Simulation summary

Task: estimate the r²SCAN result for Sr₂IrPtAl₄ in Amm2, No. 38 (remark: metallic, and in good metals electrons carry most of the heat).
Answer: B/G 1.68, longitudinal sound velocity 4.32 km/s, transverse acoustic velocity 2.49 km/s, Debye sound velocity vD 2.77 km/s, Debye characteristic temperature 293 K and theoretical minimum κL 0.65 W m⁻¹ K⁻¹

Task: estimate the r²SCAN result for CaAuCd in Pnma, No. 62 (remark: metallic, and in good metals electrons carry most of the heat).
Answer: B/G 2.69, longitudinal sound velocity 3.33 km/s, transverse acoustic velocity 1.66 km/s, Debye sound velocity vD 1.86 km/s, Debye characteristic temperature 194 K and theoretical minimum κL 0.45 W m⁻¹ K⁻¹

Task: estimate the r2SCAN+rVV10 result for Sr₂CoRuSi₂ in P4̄m2, No. 115 (remark: metallic, and in good metals electrons carry most of the heat).
Answer: B/G 1.20, longitudinal sound velocity 4.20 km/s, transverse acoustic velocity 2.64 km/s, Debye sound velocity vD 2.90 km/s, Debye characteristic temperature 301 K and theoretical minimum κL 0.64 W m⁻¹ K⁻¹

Q: What does r²SCAN give for MgPd₂Pt₄ in C2/m, No. 12 (remark: metallic, and in good metals electrons carry most of the heat)?
A: The B/G is 2.94, the longitudinal sound velocity is 4.33 km/s, the transverse acoustic velocity is 2.10 km/s, the Debye sound velocity vD is 2.36 km/s, the Debye characteristic temperature is 283 K and the theoretical minimum κL is 0.77 W m⁻¹ K⁻¹.

Task: estimate the r2SCAN+U result for Cr₂(PO₄)I in P2₁/c, No. 14.
Answer: B/G 2.27, longitudinal sound velocity 5.64 km/s, transverse acoustic velocity 2.97 km/s, Debye sound velocity vD 3.32 km/s, Debye characteristic temperature 397 K and theoretical minimum κL 1.0 W m⁻¹ K⁻¹

Task: estimate the r²SCAN result for Ba₈SrGa₂ in C2/m, No. 12 (remark: metallic, and in good metals electrons carry most of the heat).
Answer: B/G 1.72, longitudinal sound velocity 2.27 km/s, transverse acoustic velocity 1.30 km/s, Debye sound velocity vD 1.44 km/s, Debye characteristic temperature 116 K and theoretical minimum κL 0.20 W m⁻¹ K⁻¹

Task: estimate the r2SCAN+rVV10 result for defect chalcopyrite HgAl₂Te₄.
Answer: B/G 1.82, longitudinal sound velocity 3.21 km/s, transverse acoustic velocity 1.81 km/s, Debye sound velocity vD 2.01 km/s, Debye characteristic temperature 188 K and theoretical minimum κL 0.38 W m⁻¹ K⁻¹

Q: What does r2SCAN+rVV10 give for C6H12N2O8S3Zn in P21?
A: The B/G is 1.96, the longitudinal sound velocity is 4.26 km/s, the transverse acoustic velocity is 2.35 km/s, the Debye sound velocity vD is 2.62 km/s, the Debye characteristic temperature is 365 K and the theoretical minimum κL is 1.1 W m⁻¹ K⁻¹.

Task: estimate the r²SCAN result for Y₄CuO₇ in C2/m, No. 12.
Answer: B/G 2.42, longitudinal sound velocity 6.23 km/s, transverse acoustic velocity 3.22 km/s, Debye sound velocity vD 3.60 km/s, Debye characteristic temperature 458 K and theoretical minimum κL 1.3 W m⁻¹ K⁻¹

Q: What does r²SCAN give for SrMgZnSn₂ in P4/nmm, No. 129 (remark: metallic, and in good metals electrons carry most of the heat)?
A: The B/G is 1.65, the longitudinal sound velocity is 4.06 km/s, the transverse acoustic velocity is 2.35 km/s, the Debye sound velocity vD is 2.61 km/s, the Debye characteristic temperature is 262 K and the theoretical minimum κL is 0.56 W m⁻¹ K⁻¹.

Q: What does r2SCAN+rVV10 give for C₉H₁₅BN₈ in P1̄, No. 2?
A: The B/G is 2.69, the longitudinal sound velocity is 3.81 km/s, the transverse acoustic velocity is 1.90 km/s, the Debye sound velocity vD is 2.13 km/s, the Debye characteristic temperature is 303 K and the theoretical minimum κL is 0.96 W m⁻¹ K⁻¹.

Q: What does r²SCAN give for RuRhPd₂ in R3m, No. 160 (remark: metallic, and in good metals electrons carry most of the heat)?
A: The B/G is 2.78, the longitudinal sound velocity is 5.33 km/s, the transverse acoustic velocity is 2.63 km/s, the Debye sound velocity vD is 2.95 km/s, the Debye characteristic temperature is 362 K and the theoretical minimum κL is 1.0 W m⁻¹ K⁻¹.

Task: estimate the r²SCAN result for Y4MgAgAl2 in R-3m (remark: metallic, and in good metals electrons carry most of the heat).
Answer: B/G 1.67, longitudinal sound velocity 4.98 km/s, transverse acoustic velocity 2.88 km/s, Debye sound velocity vD 3.19 km/s, Debye characteristic temperature 327 K and theoretical minimum κL 0.71 W m⁻¹ K⁻¹

Q: What does r²SCAN give for Sc2Mn2Sn2C in C2/m (remark: metallic, and in good metals electrons carry most of the heat)?
A: The B/G is 2.06, the longitudinal sound velocity is 4.69 km/s, the transverse acoustic velocity is 2.54 km/s, the Debye sound velocity vD is 2.84 km/s, the Debye characteristic temperature is 323 K and the theoretical minimum κL is 0.80 W m⁻¹ K⁻¹.

Task: estimate the r²SCAN result for YCo₁₂B₆ in R3̄m, No. 166 (remark: metallic, and in good metals electrons carry most of the heat).
Answer: B/G 1.83, longitudinal sound velocity 6.93 km/s, transverse acoustic velocity 3.90 km/s, Debye sound velocity vD 4.34 km/s, Debye characteristic temperature 604 K and theoretical minimum κL 1.8 W m⁻¹ K⁻¹
Experimentally, it has a Debye temperature of 580 K (calorimetric, fit over 50-250 K).

Q: What does r²SCAN give for NaNd₂OsO₆ in P2₁/c, No. 14?
A: The B/G is 2.10, the longitudinal sound velocity is 5.19 km/s, the transverse acoustic velocity is 2.80 km/s, the Debye sound velocity vD is 3.13 km/s, the Debye characteristic temperature is 396 K and the theoretical minimum κL is 1.1 W m⁻¹ K⁻¹.

Task: estimate the r2SCAN+rVV10 result for La4NSe2S in P2/m (remark: metallic, and in good metals electrons carry most of the heat).
Answer: B/G 1.85, longitudinal sound velocity 4.85 km/s, transverse acoustic velocity 2.72 km/s, Debye sound velocity vD 3.03 km/s, Debye characteristic temperature 309 K and theoretical minimum κL 0.67 W m⁻¹ K⁻¹

Q: What does r²SCAN give for Pd₉In₂Bi in P4/mmm, No. 123 (remark: metallic, and in good metals electrons carry most of the heat)?
A: The B/G is 3.56, the longitudinal sound velocity is 4.25 km/s, the transverse acoustic velocity is 1.92 km/s, the Debye sound velocity vD is 2.16 km/s, the Debye characteristic temperature is 254 K and the theoretical minimum κL is 0.70 W m⁻¹ K⁻¹.

Task: estimate the r²SCAN result for Cr2TiSe4 in C2/m.
Answer: B/G 1.66, longitudinal sound velocity 4.91 km/s, transverse acoustic velocity 2.84 km/s, Debye sound velocity vD 3.15 km/s, Debye characteristic temperature 344 K and theoretical minimum κL 0.79 W m⁻¹ K⁻¹

Task: estimate the r²SCAN result for Mg₃PdAu₂Ga₃ in P6̄2m, No. 189 (remark: metallic, and in good metals electrons carry most of the heat).
Answer: B/G 2.60, longitudinal sound velocity 4.01 km/s, transverse acoustic velocity 2.02 km/s, Debye sound velocity vD 2.27 km/s, Debye characteristic temperature 262 K and theoretical minimum κL 0.68 W m⁻¹ K⁻¹

Task: estimate the r²SCAN result for Ag2Zr3OF12 in R-3m.
Answer: B/G 2.21, longitudinal sound velocity 4.97 km/s, transverse acoustic velocity 2.64 km/s, Debye sound velocity vD 2.95 km/s, Debye characteristic temperature 377 K and theoretical minimum κL 1.0 W m⁻¹ K⁻¹

Q: What does r²SCAN give for Ca2LaZn in I4/mmm (remark: metallic, and in good metals electrons carry most of the heat)?
A: The B/G is 1.56, the longitudinal sound velocity is 3.82 km/s, the transverse acoustic velocity is 2.25 km/s, the Debye sound velocity vD is 2.49 km/s, the Debye characteristic temperature is 229 K and the theoretical minimum κL is 0.44 W m⁻¹ K⁻¹.

Task: estimate the r2SCAN+U result for MnPtCr2O8 in Cmmm (remark: metallic, and in good metals electrons carry most of the heat).
Answer: B/G 2.33, longitudinal sound velocity 7.48 km/s, transverse acoustic velocity 3.91 km/s, Debye sound velocity vD 4.37 km/s, Debye characteristic temperature 608 K and theoretical minimum κL 1.9 W m⁻¹ K⁻¹

Task: estimate the r²SCAN result for V11Al in Immm (remark: metallic, and in good metals electrons carry most of the heat).
Answer: B/G 3.12, longitudinal sound velocity 5.85 km/s, transverse acoustic velocity 2.77 km/s, Debye sound velocity vD 3.12 km/s, Debye characteristic temperature 388 K and theoretical minimum κL 1.1 W m⁻¹ K⁻¹